According to r2SCAN+rVV10, a RuSi₈As₈S₇(011̄) slab [P1] (remark: may be polar) has an E_surf of 0.36 J/m2.